Calculated properties

Cs₂LiNp₃S₈ in #1, 237Np nuclear gamma resonance (NGR) spectrum / r2SCAN+rVV10 / mean isomer shift δ with respect to NpAl₂ -9 mm/s